Simulation summary

CsCl-type TaW by rev-vdW-DF2 => density of states within about 0.4 eV of the Fermi level 0.767 states/eV per atom, energy of mixing from W and Ta in the Im-3m structure -102.1 meV/atom
perovskite CdCsF3, (001) plane strained biaxially by +2% by DFT (LDA) => energy relative to the unstrained cell 6.462 meV/atom, mean in-plane stress, positive in tension 2.922 GPa